DFT results

Task: estimate the HSE12s result for BiSbSe$_{4}$ in C2/m.
Answer: computed band gap E$_{g}$ 0.0 eV

Q: What does HSE give for WOF3 in P212121?
A: The computed band gap E$_{g}$ is 1.2 eV.